Simulation summary

* B20 RuGe (space group P2<sub>1</sub>3, cubic), In<sub>Ge</sub>: DFT-HSE06 transition level above valence band (0/-1) 0.00 eV, transition level below conduction band (0/-1) 0.61 eV
* ZnFeTi(PO<sub>4</sub>)<sub>3</sub> (space group R3c, rhombohedral), absolute temperature 300 K: r²SCAN+U lattice thermal conductivity (a) 2.1 W/(m K), lattice thermal conductivity (b) 2.1 W/(m K), lattice thermal conductivity (c) 1.7 W/(m K)
* Ta3Bi5 (space group Pmma): r²SCAN+rVV10 formation energy 0.02 eV per atom
* Ga4Al5InP4Sb6 (space group Cm): DFT-HSE06 (remark: doubtful: it includes the strain energy of another functional's geometry) energy of mixing from Ga2Al3P2Sb3 and Ga2In3P2Sb3 in the R3m structure 8.640 meV/atom
* C<sub>2</sub>H<sub>8</sub>FN<sub>4</sub>O<sub>4</sub>P (space group Cc, monoclinic), -1% uniaxial strain parallel to [001]: HSE06+D3 longest distance from F to its first shell of neighbours 1.572 Å, mean transverse strain 0.254 %
* glassy Se<sub>46</sub>Si<sub>28</sub>Sb<sub>14</sub>Ge<sub>12</sub>: r²SCAN+rVV10 (remark: a learned potential made the glass) density 4.07 g/cm³
* F-43m GaSb(110) on Pnma SrV2O6(001): r²SCAN+rVV10 with HSE06 band edges valence offset (film less substrate) 3.25 eV, conduction offset (film less substrate) -0.342 eV
* BaAs<sub>2</sub>F<sub>8</sub> (space group C2/m, monoclinic): r²SCAN+rVV10 hole mass (at 11° from a) 3.0 m_e, hole mass (along b) 4.1 m_e, hole mass (at 11° from the normal to the ab plane) 6.5 m_e
* CoNb<sub>3</sub>(PO<sub>4</sub>)<sub>6</sub> (space group P1, triclinic): r²SCAN+U electron density of states mass 10 m_e, effective density of conduction states at 300 K 8.2e+20 per cm³, distance to the next conduction band of its spin 0.10 eV, distance to the conduction bottom of the other spin 1.49 eV, hole mass 15 m_e, hole density of states mass 13 m_e
* BiGaTeO6 (space group P312): r²SCAN + SOC valence spin splitting 2 meV, conduction spin splitting 830 meV
* InGaSb<sub>2</sub>(100) [zincblende (110)] deposited on Ga<sub>2</sub>AsP(112) [zincblende (110)]: r²SCAN+rVV10 with HSE06 band edges valence offset (film less substrate) 0.420 eV, conduction offset (film less substrate) -1.23 eV
* calcite-type AlBO<sub>3</sub> (space group R-3c, rhombohedral): r²SCANh magnetic moment 0.00 μB per atom
* Nb<sub>2</sub>WAlC<sub>2</sub> (space group P6<sub>3</sub>mc, hexagonal): DFT (LDA) volume 12.7 Å³ per atom
* MnCoAl (space group P4/nmm, tetragonal): MACE-MPA-0 (machine-learned potential) lowest optical phonon at the zone centre (negative if imaginary) 134.9 cm⁻¹
* ordered Hf<sub>0.5</sub>Zr<sub>0.5</sub>O<sub>2</sub> (space group P2<sub>1</sub>, monoclinic), V<sub>Zr</sub>: r²SCAN with HSE06 band edges unpaired electrons (charge +2) 0.00, unpaired electrons (charge +1) 1, unpaired electrons (charge 0) 0.00, unpaired electrons (charge -1) 1, unpaired electrons (charge -2) 0.00, unpaired electrons (charge -4) 0.00
* ZnNi<sub>2</sub>O<sub>4</sub> (space group I4<sub>1</sub>/a, tetragonal): DFT-r2SCAN nearest neighbours (Ni–O) 1.88 Å, nearest neighbours (Zn–O) 1.95 Å
* Ti<sub>2</sub>AlC(0001) grown on cubic SrZrO<sub>3</sub>(110): r²SCAN+rVV10 shortest distance across 2.02 Å, interface dipole 2.43 eV
* NaBa<sub>2</sub>AcTe<sub>4</sub> (space group P2/m, monoclinic): r²SCAN+rVV10 electron mass (along b) 0.28 m_e, electron mass (along [101]) 0.30 m_e, electron mass (along [10−1]) 3.0 m_e
* LaCu0.625Al0.375O3 (space group R-3c), random alloy: DFT-HSE06 (remark: The cell didn't keep the structure that is given, since the atoms of one kind of site moved 0.09 Å together, so its values are those of a distorted form) calculated band gap 1.88 eV
* TeAsI (space group P2<sub>1</sub>/m, monoclinic): DFT (LDA) calculated smallest direct gap 0.887 eV
* CuScHfS<sub>4</sub> (space group Imma, orthorhombic), Sc<sub>Cu</sub>, at the defect's most favorable μ limit: r²SCAN with HSE06 band edges (remark: further charges may be stable) formation energy with Fermi level in mid gap -0.47 eV
* TlAlSiO<sub>4</sub> (space group Pnma, orthorhombic), V<sub>Tl</sub>: DD-RSH-CAM (remark: further charges may be stable) transition level above valence band (0/-1) 1.59 eV, transition level below conduction band (0/-1) 4.72 eV
* GaSe (space group Fm-3m, cubic): PET-MAD-S 1.6 (machine-learned potential) (remark: without LO-TO splitting) highest zone-center phonon 21 cm⁻¹; vs experiment: GaSe (ε, P-6m2): highest zone-centre phonon 308 cm⁻¹ (298 K, A1' mode, Raman)
* Fe(110) grown on AlP(110): r²SCAN+rVV10 (remark: this method failed a lab check: work of separation) work of separation 2.91 J/m²